According to CCSD(T) embedded in RPA+, diffusion of the C_O-V_O complex in aluminum oxide (Al2O3) (corundum, q=0) (remark: this method missed its lab check) has an activation energy for 3D migration of 2.99 eV.

According to hybrid DFT (HSE06), interstitial gold (Au_i) diffusion in cubic indium phosphide (InP) (space group F-43m, no. 216) (zinc-blende, q=+1) has a migration barrier for 3D diffusion of 0.65 eV.

According to DFT (r2SCAN), interstitial nickel (Ni_i) diffusion in cubic indium oxide (In2O3) (space group Ia-3, no. 206) (bixbyite, q=+2, unpaired electrons: 2) has a migration barrier for 3D diffusion of 1.24 eV.

According to RPA+ on HSE06's orbitals, Mg migration by the vacancy mechanism in HfO2 (polar orthorhombic, on Hf's site, paired with a vacancy of Hf, charge -6) (remark: The guest and the vacancy have formal charges of one sign, so they may repel, and be kept together only by the definition; this method missed its lab check) has a migration energy along the [0 0 1] direction of 2.44 eV.